Cu2 Se2 Sn1 Te2 Zn1 (space group C2, no. 5)
functional: DFT-r2SCAN
unit cell volume (16 atoms): 412.2 Å³

Cr2 Cu1 V1 (space group Cmme, no. 67)
functional: DFT-r2SCAN
conventional cell volume (16 atoms): 202.7 Å³
volume per atom: 12.67 Å³